{"compound": "NbCdCl4", "space_group": "C2/m", "method": "DFT (LDA)", "cell volume V (Z = 2) [Å³]": 271.5}
{"compound": "Cu₃Ag₂", "space_group": "I4/mmm, No. 139", "method": "BEEF-vdW", "volume of the conventional unit cell [Å³]": 148.9, "number of formula units Z": 2}
{"compound": "Hf₂ZrC₃", "space_group": "P3̄m1, No. 164", "method": "DFT-PBEsol", "volume of the unit cell (Z = 1) [Å³]": 74.30, "volume per atom [Å³]": 12.38}
{"compound": "HgLiB₂C₂", "space_group": "P3̄m1, No. 164", "method": "PBE+D4", "unit cell volume [Å³]": 62.05, "number of formula units Z": 1}